Simulation summary

[r2SCAN+U] K2CoF4 (potassium tetrafluorocobaltate(II)) [C2/m]: nearest neighbours (Co–F) = 2.03 Å, nearest neighbours (K–F) = 2.61 Å
[r²SCAN] Ca2Ni12P7 [P-6]: nearest neighbours (Ni–P) = 2.14 Å, nearest neighbours (Ca–P) = 2.85 Å
[r²SCAN] Ga5Rh3 [P-1]: nearest neighbours (Rh–Ga) = 2.44 Å
[r2SCAN+rVV10] TcO3Cl [P21/c]: nearest neighbours (Tc–O) = 1.68 Å, nearest neighbours (Tc–Cl) = 2.22 Å
[r²SCAN] HfNa3S6V2 [C2/m]: nearest neighbours (V–S) = 2.46 Å, nearest neighbours (Hf–S) = 2.53 Å, nearest neighbours (Na–S) = 2.79 Å
[r²SCAN] La2NiRh [P21/m]: nearest neighbours (Ni–Rh) = 2.79 Å, nearest neighbours (La–Rh) = 2.91 Å
[r²SCAN] Co3Mn4Ni [P4/mmm]: nearest neighbours (Mn–Co) = 2.46 Å, nearest neighbours (Mn–Ni) = 2.51 Å
[r²SCAN] Sc11Pt4Ga9 [Cmmm]: nearest neighbours (Sc–Pt) = 2.63 Å, nearest neighbours (Ga–Ga) = 2.76 Å, nearest neighbours (Pt–Ga) = 2.78 Å, nearest neighbours (Sc–Ga) = 2.89 Å
[r²SCAN] Al4Au3La2Si [P-4m2]: nearest neighbours (Au–Al) = 2.51 Å, nearest neighbours (Al–Si) = 2.60 Å, nearest neighbours (La–Al) = 3.36 Å
[r2SCAN+rVV10] LiSr2Te4Y [P2/m]: nearest neighbours (Li–Te) = 3.07 Å, nearest neighbours (Y–Te) = 3.07 Å, nearest neighbours (Sr–Te) = 3.29 Å
[r2SCAN+rVV10] Cs2Zn2S3 [C2/m]: nearest neighbours (Zn–S) = 2.27 Å, nearest neighbours (Cs–S) = 3.31 Å
[r²SCAN] Li2RaSe2 [I4/mmm]: nearest neighbours (Li–Se) = 2.58 Å, nearest neighbours (Ra–Se) = 3.54 Å
[r²SCAN] Yb2Tl [Pnma]: nearest neighbours (Yb–Tl) = 3.13 Å
[r²SCAN] CaF5Rh [C2/c]: nearest neighbours (Rh–F) = 1.96 Å, nearest neighbours (Ca–F) = 2.19 Å
[r²SCAN] RbGeON [Pca21]: nearest neighbours (Ge–O) = 1.74 Å, nearest neighbours (Ge–N) = 1.86 Å, nearest neighbours (Rb–O) = 2.76 Å
[r²SCAN] Nb6O21Sr7 [R-3]: nearest neighbours (Nb–O) = 1.86 Å, nearest neighbours (Sr–O) = 2.56 Å
[r²SCAN] BeH4KLi [P21/m]: nearest neighbours (Be–H) = 1.41 Å, nearest neighbours (Li–H) = 1.86 Å, nearest neighbours (K–H) = 2.52 Å
[r²SCAN] Ag2Cr3S8Ta [Pm]: nearest neighbours (Ta–S) = 2.35 Å, nearest neighbours (Cr–S) = 2.36 Å, nearest neighbours (Ag–S) = 2.43 Å
[r²SCAN] BiGaO6Te [P312]: nearest neighbours (Te–O) = 1.93 Å, nearest neighbours (Ga–O) = 1.98 Å, nearest neighbours (Bi–O) = 2.39 Å
[r2SCAN+rVV10] LuPmSe3 [Cmcm]: nearest neighbours (Lu–Se) = 2.71 Å, nearest neighbours (Pm–Se) = 2.89 Å
[r²SCAN] Ni4Pt5Rh [P4/mmm]: nearest neighbours (Ni–Pt) = 2.62 Å, nearest neighbours (Rh–Rh) = 2.71 Å
[r²SCAN] Au2FePd2 [I4/mmm]: nearest neighbours (Fe–Pd) = 2.59 Å, nearest neighbours (Pd–Au) = 2.86 Å
[r²SCAN] O14PtSi2Sr8 [C2]: nearest neighbours (Si–O) = 1.63 Å, nearest neighbours (Pt–O) = 2.02 Å, nearest neighbours (Sr–O) = 2.41 Å
[r2SCAN+rVV10] YSb3Se6 [P21/m]: nearest neighbours (Sb–Se) = 2.60 Å, nearest neighbours (Y–Se) = 2.91 Å
[r²SCAN] LaMg2Ga6 [P6/mmm]: nearest neighbours (Ga–Ga) = 2.37 Å, nearest neighbours (Mg–Ga) = 3.20 Å, nearest neighbours (La–Ga) = 3.23 Å
[r²SCAN] As4LaPd6 [P-6m2]: nearest neighbours (Pd–As) = 2.48 Å, nearest neighbours (La–As) = 3.16 Å
[r²SCAN] ZrRhPdAl [I-4m2]: nearest neighbours (Rh–Al) = 2.78 Å, nearest neighbours (Zr–Pd) = 2.78 Å, nearest neighbours (Zr–Rh) = 2.78 Å
[r²SCAN] Sc6HfIn [P4/mmm]: nearest neighbours (Sc–Hf) = 3.20 Å, nearest neighbours (Sc–Sc) = 3.20 Å, nearest neighbours (Sc–In) = 3.21 Å
[r2SCAN+rVV10] P15Sr [P-1]: nearest neighbours (P–P) = 2.17 Å, nearest neighbours (Sr–P) = 3.10 Å
[r²SCAN] Ag2F8InNa [I422]: nearest neighbours (Ag–F) = 2.10 Å, nearest neighbours (In–F) = 2.20 Å, nearest neighbours (Na–F) = 2.39 Å
[r²SCAN] TiV3 [Fm-3m]: nearest neighbours (Ti–V) = 2.68 Å, nearest neighbours (V–V) = 2.68 Å
[r²SCAN] Al3BC3 [P63cm]: nearest neighbours (B–C) = 1.42 Å, nearest neighbours (Al–C) = 1.98 Å